Compound & Space group & Theory & Reflectance (450 nm) [%] & Reflectance (550 nm) [%] & Reflectance (633 nm) [%] & Reflectance (650 nm) [%] \\
\hline
Ru$_{5}$WV$_{4}$ & P4/mmm & r2SCAN & 63 & 60 & 59 & 59 \\
Sn$_{4}$Rh$_{4}$Ba$_{3}$ & I$\bar{4}$3m & r2SCAN & 44 & 47 & 44 & 44 \\
Ga$_{3}$Pt$_{4}$Sc$_{2}$ & C2/m & r2SCAN & 43 & 53 & 59 & 60 \\
Rh$_{3}$RuHf$_{4}$ & I4/mmm & r2SCAN & 38 & 38 & 49 & 50 \\
MgRuSi4 & I4/mcm & r2SCAN & 50 & 51 & 52 & 52 \\
In$_{9}$Sc$_{2}$Ca & P4/mmm & r2SCAN & 64 & 73 & 75 & 75 \\
ZrAs$_{2}$Se & P4mm & r²SCAN+rVV10 & 45 & 42 & 52 & 52 \\
Al$_{4}$GaZn$_{7}$ & P$\bar{3}$m1 & r2SCAN & 85 & 82 & 82 & 82 \\
Bi$_{2}$GaPd$_{3}$ & Cmc2$_{1}$ & r2SCAN & 56 & 59 & 64 & 64 \\
AlZn$_{2}$Hf$_{2}$ & P4/mbm & r2SCAN & 54 & 52 & 55 & 57 \\
Ru$_{5}$V$_{2}$Ge & Pbam & r2SCAN & 67 & 66 & 65 & 66 \\
Bi$_{4}$Zn$_{3}$Ca$_{2}$ & Cmce & r²SCAN+rVV10 & 60 & 61 & 59 & 59 \\
NaNbB4 & P6/mmm & r2SCAN & 39 & 44 & 47 & 47 \\
Bi$_{3}$Se$_{4}$ & R$\bar{3}$m & r²SCAN+rVV10 & 59 & 54 & 46 & 44 \\
Zn$_{2}$Pd$_{3}$Ba & P6/mmm & r2SCAN & 54 & 51 & 52 & 53 \\
AgPtZrMg & F$\bar{4}$3m & r2SCAN & 43 & 47 & 51 & 51 \\
Ni$_{3}$SrGe$_{2}$ & P6$_{3}$/mmc & r2SCAN & 40 & 47 & 54 & 56 \\
Al$_{6}$Au$_{12}$Mg & R$\bar{3}$ & r2SCAN & 64 & 68 & 71 & 71 \\
Zr3Ru & Immm & r2SCAN & 54 & 57 & 59 & 59 \\
ZnPd$_{3}$La$_{2}$ & Fmmm & r2SCAN & 47 & 46 & 46 & 47 \\
orthorhombic Mo$_{2}$C & - & r2SCAN & 57 & 59 & 55 & 55 \\
Sr2Ni4GeSi & P-3m1 & r2SCAN & 47 & 45 & 48 & 50 \\
Al$_{4}$Ti$_{2}$C$_{5}$ & R$\bar{3}$m & r2SCAN & 26 & 31 & 43 & 44 \\
AlNiRh$_{2}$ & P4/mmm & r2SCAN & 58 & 61 & 62 & 62 \\
Mg5Au3 & I4/mcm & r2SCAN & 77 & 76 & 79 & 79 \\
Sn$_{4}$Ag$_{3}$PdSr$_{2}$ & P$\bar{4}$m2 & r2SCAN & 38 & 56 & 67 & 69 \\
Sn$_{7}$Pd$_{5}$ & I4mm & r2SCAN & 59 & 63 & 65 & 65 \\
RuBaAs & P4/nmm & r²SCAN+rVV10 & 38 & 32 & 41 & 43 \\
AgTi$_{2}$ & I4/mmm & r2SCAN & 60 & 61 & 60 & 60 \\
Y5Ni2Te & I4/mcm & r2SCAN & 49 & 50 & 48 & 50 \\
NiTi$_{2}$P$_{2}$ & P6$_{3}$/mmc & r2SCAN & 50 & 46 & 49 & 51 \\
Al$_{2}$Au$_{2}$MgSr & P$\bar{3}$m1 & r2SCAN & 53 & 54 & 62 & 61 \\